Simulation summary

According to r²SCAN, AgBi2S3Cl (space group P21/m, no. 11) has a mean phonon frequency (Ag) of 56 cm-1, a mean phonon frequency (Bi) of 74 cm-1, a mean phonon frequency (S) of 206 cm-1 and a mean phonon frequency (Cl) of 131 cm-1.